Computed values

When NiV2S4 [C2/m] is calculated with MACE-MPA-0 (machine-learned potential), the volume is 14.8 Å³/atom.